First-principles data

According to r2SCAN, monoclinic Ag2Cd(CN)4 (#12) has a mass density of 3.57 g/cm^3, an energy relative to competing phases of 415 meV/atom and an atomisation energy per atom of 4.74 eV/atom. According to r2SCAN, trigonal Li3Mo2N4 (#156) has a mass density of 5.28 g/cm^3, an atomisation energy per atom of 4.63 eV/atom and a density of states at the Fermi energy of 0.18 per eV per atom. At the r2SCAN level, cubic ThGe (#225) shows a mass density of 8.95 g/cm^3, an energy relative to competing phases of -155 meV/atom, an atomisation energy per atom of 5.82 eV/atom and a density of states at the Fermi energy of 0.24 per eV per atom. In the lab, ThGe (Fm-3m) shows a density of 9.17 g/cm³ (NaCl type, X-ray). According to HSE06@PBE, rhombohedral RbLaS2 (#166) has a calculated minimum direct band gap of 3.820 eV.